Calculated properties

| Formula | Space group | System | Theory | Remark | Static relative permittivity | experiment |
|---|---|---|---|---|---|---|
| Na3BN2 | Immm | - | r2SCAN | - | 9.4 | - |
| YTiNbO6 | P21/c | - | r2SCAN | - | 57.0 | YTiNbO6 (Pbcn): static permittivity 19 (ceramic, at 8.2 GHz) |
| Sn2TeI2 | P-3m1 | - | r2SCAN | - | 138.5 | - |
| Al4SbAs3 | P-43m | - | PBEsol+D3(BJ) | doubtful | 12.2 | - |
| demicheleite-(Br) (BiSBr) | Pnma | -1.5% biaxial strain in the (100) plane | PBE+D3(BJ) | - | 31.6 | - |
| Mg2Zn2S3Se | P3m1 | +1.6% biaxial strain in (0001), no Poisson relaxation | PBEsol | - | 8.5 | - |
| wurtzite boron phosphide | P63mc | at 2.5 GPa | r2SCAN | - | 8.8 | BP (cubic, F-43m) at ambient pressure: static permittivity 11 (298 K) |
| Al4P3As | P-4m2 | - | PBEsol | - | 10.8 | - |
| Na2(H2O2)2(O2) | C2/m | - | HSE06 | - | 5.0 | - |
| Cs2Na3(CN2)2(N3) | Fmm2 | - | PBEsol | - | 9.6 | - |
| HgS (mercury sulfide) | P3221 | - | PBE | - | 11.0 | static permittivity 20 (cinnabar, at 1 MHz) |
| ScSiO2(PO4) | P1 | - | r2SCAN | - | 5.3 | - |